Simulation summary

PET-MAD-S 1.6 (machine-learned potential) predicts that orthorhombic GaSeS [Pmna] has a bulk modulus K of 30 GPa.
r2SCAN + spin-orbit coupling gives orthorhombic MnPdAs [Pnma] a magnetization due to electron spin of 0.97 T.
r2SCAN+rVV10 predicts that Ca4AuBi2 [R-3m] has a free-carrier plasma energy without interband screening of 2.52 eV, a first (lowest) plasmon energy of 10.56 eV, an opaque-surface solar absorptance α_sol of 60 %, a VLT (10 nm film) of 35 %, a width of the energy range where the principal components of Re ε differ in sign of 0.00 eV and a ⟨ε_2^inter⟩ (800–2500 nm) of 10.
r2SCAN + spin-orbit coupling gives tetragonal MnGa [I41/amd] a magnetization due to electron spin of 1.28 T. When MnGa (L1_0, P4/mmm) is measured, the saturation magnetisation is 0.78 T.
r2SCAN predicts that cubic SiN2 [Pa-3] has a Si phonon band center of 514 cm-1 and a N phonon band center of 746 cm-1.
HSE06 + spin-orbit coupling gives conduction electrons in trigonal BiPdSbO6 [P-31c] a maximum power factor divided by relaxation time at room temperature of 28 ×10¹⁰ W/(m K² s), a maximum power factor divided by relaxation time at 600 K of 40 ×10¹⁰ W/(m K² s) and a maximum power factor divided by relaxation time at 900 K of 45 ×10¹⁰ W/(m K² s).
PET-OMAD-S+D3(BJ) (machine-learned potential) predicts that BiN2F5 [Immm] (+3.6% shear strain between [010] and [100]) has a strain energy of 0.261 meV atom⁻¹ and a shearing stress (τ) of 0.146 GPa.
r2SCAN+rVV10 gives MgZnTe2 [I-42d] an electron effective mass m* of 0.17 mₑ.
HSE06 gives monoclinic Ag2CuFeO4 [P2/m] a high-frequency dielectric constant of 8.41, a refractive index n of 2.90, a birefringence Δn of 0.371, a normal-incidence reflectivity from ε_∞ of 0.237 and an electronic dipole polarizability of 16.4 Å³ per formula unit.
r2SCAN predicts that KNaTeO3·3H2O [P31c] has a K phonon band center of 118 cm-1, a Na phonon band center of 184 cm-1, a H phonon band center of 1694 cm-1, a Te phonon band center of 173 cm-1 and an O phonon band center of 370 cm-1.
r2SCAN gives monoclinic Cu2HgSiSe3S [Cm] an electron effective mass for density of states calculations of 0.10 mₑ, an effective density of states in the conduction band at room temperature of 8.5e+17 cm^-3, an energy difference between the first and second conduction bands of 1.65 eV, an effective hole mass of 0.74 mₑ, a hole DOS effective mass of 1.6 mₑ and an effective valence band density of states (300 K) of 5e+19 cm^-3.
r2SCAN gives orthorhombic La2CuGe6 [Amm2] an interband ε_2 at 3 eV of 15 and an interband ε_2 at 5 eV of 8.9.